[DFT-HSE06] WMoSTe3 (Cm), As substituting for Te (site 1 of 3), 1 in 12 (remark: doubtful): total spin magnetic moment of the cell = 0.250 μ_B, largest atomic spin magnetic moment = 0.091 μ_B
[DFT-r2SCAN] WTa (Cm): elastic shear modulus = 84.6 GPa, Young's modulus = 228 GPa, Poisson ratio = 0.35, density = 18 g/cc, bulk modulus under hydrostatic loading = 254 GPa, universal anisotropic index = 0.10